[r2SCAN+rVV10 with HSE06 band edges] Fm-3m NiSi2 (111) contact on P2_1/c NdPO4 (010) (remark: this method failed a lab check: a barrier's change between two metals on one substrate; 4f levels left out): φBn = 3.03 eV, φBp = 4.49 eV
[DFT-r2SCAN] SbP3O9 in C222_1: powder SHG coefficient = 0.34 pm/V, max. d_SHG (all polarizations parallel) = 0.47 pm/V, Miller's ratio = 0.043 pm/V
[DFT-r2SCAN] chalcopyrite CuAlS2, S-site Te, on 1 of 16 sublattice sites: cell length a = 5.349 Å, c lattice constant = 10.56 Å, average of the 4 shortest interatomic distances from the doping site = 2.544 Å, change in cell volume per atom = 3.054 %
[DFT-r2SCAN] SrPd4Si2 in Cmmm, spin-orbit: if heavy: lowest principal resistivity ρ_min at 300 K (phonon scattering only) = 24.48 μΩ-cm, resistivity anisotropy ρ_max/ρ_min = 1.36, phonon-limited resistivity at 77 K from the Ziman formula (r2SCAN, including any spin-orbit correction) = 4.94 μΩ-cm, phonon-limited TCR at 300 K (r2SCAN, including any SOC correction) = 0.360 % per K, electron transport relaxation time τtr at 300 K (Drude model, r2SCAN, incl. any SOC correction) = 8.7 fs, plasma frequency (r2SCAN, with any SOC correction) = 4.53 eV